First-principles data

* orthorhombic Nd2Te5 (space group Cmcm, No. 63): r2SCAN+rVV10 elastic constant (C44) 18.5 GPa, elastic constant (C55) 46.9 GPa, elastic constant (C66) 18.2 GPa
* CsLi2Br3 (space group Immm): r2SCAN+rVV10 elastic constant (C44) 5.9 GPa, elastic constant (C55) 11.0 GPa, elastic constant (C66) 22.1 GPa
* Ti3MnC2As2 (space group P3m1): r2SCAN elastic constant (C11) 256 GPa, elastic constant (C12) 115 GPa, elastic constant (C13) 119 GPa, elastic constant (C33) 296 GPa, elastic constant (C44) 154 GPa, elastic constant (C14) 4.8 GPa
* CaMg14VO16 (space group P4/mmm): r2SCAN+U elastic constant (C11) 309 GPa, elastic constant (C12) 92.1 GPa, elastic constant (C13) 88.6 GPa, elastic constant (C33) 306 GPa, elastic constant (C44) 137 GPa, elastic constant (C66) 139 GPa
* Al2VS4 (space group C2/m): r2SCAN elastic constant (C44) 32.5 GPa, elastic constant (C55) 46.9 GPa, elastic constant (C66) 58.5 GPa, elastic constant (C15) -5.3 GPa, elastic constant (C25) -12.8 GPa, elastic constant (C35) -10.7 GPa
* Sc5TiAs6 (space group C2/m): r2SCAN elastic constant (C11) 178 GPa, elastic constant (C12) 49.8 GPa, elastic constant (C13) 62.8 GPa, elastic constant (C22) 179 GPa, elastic constant (C23) 63.2 GPa, elastic constant (C33) 165 GPa
* La3SnTe2 (space group Immm): r2SCAN+rVV10 elastic constant (C44) 17.6 GPa, elastic constant (C55) 62.5 GPa, elastic constant (C66) 18.4 GPa
* hexagonal AlZnMn4C2 (space group P-6m2, No. 187): r2SCAN elastic constant (C11) 279 GPa, elastic constant (C12) 57.7 GPa, elastic constant (C13) 90.5 GPa, elastic constant (C33) 283 GPa, elastic constant (C44) 99.4 GPa
* Ru5PtGa6 (space group Immm): r2SCAN elastic constant (C44) 107 GPa, elastic constant (C55) 100 GPa, elastic constant (C66) 103 GPa
* cubic La21Mn8C12Bi7 (space group Fm-3m, No. 225): r2SCAN elastic constant (C11) 105 GPa, elastic constant (C12) 29.7 GPa, elastic constant (C44) 40.2 GPa
* monoclinic BiAg2SbTe4 (space group P2/m, No. 10): r2SCAN+rVV10 elastic constant (C11) 77.9 GPa, elastic constant (C12) 39.4 GPa, elastic constant (C13) 45.3 GPa, elastic constant (C22) 86.9 GPa, elastic constant (C23) 45.4 GPa, elastic constant (C33) 78.8 GPa
* monoclinic Sn5Se7 (space group C2/m, No. 12): r2SCAN+rVV10 elastic constant (C11) 47.3 GPa, elastic constant (C12) 31.5 GPa, elastic constant (C13) 20.9 GPa, elastic constant (C22) 97.9 GPa, elastic constant (C23) 24.6 GPa, elastic constant (C33) 45.0 GPa
* orthorhombic Ag2PdMg5 (space group Pbam, No. 55): r2SCAN elastic constant (C11) 125 GPa, elastic constant (C12) 25.9 GPa, elastic constant (C13) 38.0 GPa, elastic constant (C22) 111 GPa, elastic constant (C23) 59.7 GPa, elastic constant (C33) 99.9 GPa
* hexagonal CuCaAs (space group P6_3/mmc, No. 194): r2SCAN elastic constant (C11) 180 GPa, elastic constant (C12) 49.3 GPa, elastic constant (C13) 30.6 GPa, elastic constant (C33) 93.8 GPa, elastic constant (C44) 39.0 GPa
* monoclinic Sn2AgSbSe4 (space group P2/m, No. 10): r2SCAN+rVV10 elastic constant (C44) 34.4 GPa, elastic constant (C55) 34.4 GPa, elastic constant (C66) 27.6 GPa, elastic constant (C15) -18.6 GPa, elastic constant (C25) 13.4 GPa, elastic constant (C35) -4.5 GPa
* orthorhombic PtIr2Mg3YLa2 (space group Amm2, No. 38): r2SCAN elastic constant (C44) 28.8 GPa, elastic constant (C55) 41.1 GPa, elastic constant (C66) 45.2 GPa